{"formula": "Sr3PbS4", "sg": "Pmmm", "xc": "r²SCAN+rVV10 shifted to the HSE06 gap", "refractive index for 589 nm light polarised parallel to the a-axis": 2.50, "b-axis refractive index at 589 nm": 2.81, "refractive index along the c axis at 589 nm": 2.48}
{"formula": "NaMgAsO4", "sg": "I-4", "xc": "r²SCAN shifted to the HSE06 gap", "n_⊥c (λ = 589 nm)": 1.56, "refractive index along the c axis at 589 nm": 1.55}
{"formula": "Tl2InBr5", "sg": "I4mm, no. 107", "xc": "r²SCAN+rVV10 shifted to the HSE06 gap", "n_⊥c (λ = 589 nm)": 2.06, "refractive index along the c axis at 589 nm": 1.99}
{"formula": "RbCeScCl6", "sg": "C2/c, no. 15", "xc": "r²SCAN+U shifted to the HSE06 gap", "b-axis refractive index at 589 nm": 1.43, "refractive index at 589 nm at 21° to the c axis": 1.65, "589 nm refractive index along an indicatrix axis inclined at 22° to a": 1.68}
{"formula": "Y3SbO3", "sg": "C2/m, no. 12", "xc": "r²SCAN shifted to the HSE06 gap", "b-axis refractive index at 589 nm": 3.17, "589 nm refractive index along an indicatrix axis inclined at 14° to a": 2.84, "refractive index at 589 nm at 43° to the c axis": 3.14}
{"formula": "AcOsH5", "sg": "Cmcm, no. 63", "xc": "r²SCAN shifted to the HSE06 gap", "refractive index for 589 nm light polarised parallel to the a-axis": 2.55, "b-axis refractive index at 589 nm": 2.57, "refractive index along the c axis at 589 nm": 3.05}
{"formula": "C13H14Br2", "sg": "P-1", "xc": "r²SCAN+rVV10 shifted to the HSE06 gap", "refractive index at 589 nm at 38° to the c axis": 1.67, "589 nm refractive index along an indicatrix axis inclined at 29° to a": 1.73, "refractive index at 589 nm in a direction 18° from the b axis": 1.76}
{"formula": "LiSeBr4", "sg": "P-1", "xc": "r²SCAN+rVV10 shifted to the HSE06 gap", "589 nm refractive index along an indicatrix axis inclined at 3° to a": 0.39, "refractive index at 589 nm at 27° to the c axis": 2.90, "refractive index at 589 nm in a direction 16° from the b axis": 3.08}
{"formula": "CsCaCuF6", "sg": "Imma, no. 74", "xc": "r²SCAN shifted to the HSE06 gap", "refractive index for 589 nm light polarised parallel to the a-axis": 1.70, "b-axis refractive index at 589 nm": 1.58, "refractive index along the c axis at 589 nm": 1.60}
{"formula": "BiTiO3Cl", "sg": "C2/m, no. 12", "xc": "r²SCAN+rVV10 shifted to the HSE06 gap", "refractive index at 589 nm at 35° to the c axis": 2.27, "b-axis refractive index at 589 nm": 2.37, "589 nm refractive index along an indicatrix axis inclined at 17° to a": 2.42}
{"formula": "AgAsS2", "sg": "Cc, no. 9", "xc": "r²SCAN shifted to the HSE06 gap", "589 nm refractive index along an indicatrix axis inclined at 13° to a": 3.08, "refractive index at 589 nm at 12° to the c axis": 3.50, "b-axis refractive index at 589 nm": 3.61, "experimental value": "AgAsS2 (trechmannite, R-3): refractive index 2.6 (single crystal, at 589 nm, in the basal plane)"}
{"formula": "Co(NH3)2Cl2", "sg": "C2/m, no. 12", "xc": "r²SCAN+U+rVV10 shifted to the HSE06 gap", "refractive index along the c axis at 589 nm": 1.69, "refractive index n at 589 nm for polarisation normal to (100)": 1.75, "b-axis refractive index at 589 nm": 1.76}
{"formula": "Ba8AuP5", "sg": "I-4", "xc": "r²SCAN+rVV10 shifted to the HSE06 gap", "n_⊥c (λ = 589 nm)": 3.96, "refractive index along the c axis at 589 nm": 3.69}
{"formula": "alpha-SrSiO3", "sg": "C2/c, no. 15", "xc": "r²SCAN shifted to the HSE06 gap", "589 nm refractive index along an indicatrix axis inclined at 3° to a": 1.61, "b-axis refractive index at 589 nm": 1.61, "refractive index (589 nm, nearly ⊥ ab plane)": 1.64, "experimental value": "refractive index 1.599 (at 589 nm, in the basal plane)"}
{"formula": "LiDyP4O12", "sg": "C2/c", "xc": "r²SCAN shifted to the HSE06 gap", "b-axis refractive index at 589 nm": 1.61, "refractive index n at 589 nm for polarisation normal to (100)": 1.61, "refractive index along the c axis at 589 nm": 1.64}
{"formula": "RbLi2SbS4", "sg": "I-42m, no. 121", "xc": "r²SCAN+rVV10 shifted to the HSE06 gap", "n_⊥c (λ = 589 nm)": 2.20, "refractive index along the c axis at 589 nm": 2.16}
{"formula": "Ra2PdO3", "sg": "Immm, no. 71", "xc": "r²SCAN shifted to the HSE06 gap", "refractive index for 589 nm light polarised parallel to the a-axis": 2.13, "b-axis refractive index at 589 nm": 2.40, "refractive index along the c axis at 589 nm": 2.45}
{"formula": "Fe2P2O7", "sg": "P21/c", "xc": "r²SCAN+U shifted to the HSE06 gap", "refractive index at 589 nm at 36° to the c axis": 1.72, "589 nm refractive index along an indicatrix axis inclined at 11° to a": 1.75, "b-axis refractive index at 589 nm": 1.76}
{"formula": "CrVSe4", "sg": "P-6m2, no. 187", "xc": "r²SCAN+rVV10 shifted to the HSE06 gap", "n_⊥c (λ = 589 nm)": 3.92, "refractive index along the c axis at 589 nm": 3.57}
{"formula": "CaSnSi4O10", "sg": "P4/ncc, no. 130", "xc": "r²SCAN shifted to the HSE06 gap", "n_⊥c (λ = 589 nm)": 1.72, "refractive index along the c axis at 589 nm": 1.70}
{"formula": "Tl(NH3)2Cl", "sg": "C2/c, no. 15", "xc": "r²SCAN+rVV10 shifted to the HSE06 gap", "589 nm refractive index along an indicatrix axis inclined at 15° to a": 1.85, "refractive index at 589 nm at 21° to the c axis": 1.88, "b-axis refractive index at 589 nm": 1.89}
{"formula": "BaSn3S6", "sg": "P21/m, no. 11", "xc": "r²SCAN+rVV10 shifted to the HSE06 gap", "b-axis refractive index at 589 nm": 2.43, "refractive index at 589 nm nearly parallel to a*": 2.70, "refractive index at 589 nm at 7° to the c axis": 3.28}
{"formula": "Na2DyBiSe4", "sg": "P2/m, no. 10", "xc": "r²SCAN+rVV10 shifted to the HSE06 gap", "refractive index (589 nm, nearly ⊥ ab plane)": 2.84, "589 nm refractive index along an indicatrix axis inclined at 7° to a": 3.14, "b-axis refractive index at 589 nm": 3.17}
{"formula": "TlCdBr2F", "sg": "P21/m, no. 11", "xc": "r²SCAN+rVV10 shifted to the HSE06 gap", "589 nm refractive index along an indicatrix axis inclined at 18° to a": 2.01, "refractive index at 589 nm at 13° to the c axis": 2.06, "b-axis refractive index at 589 nm": 2.06}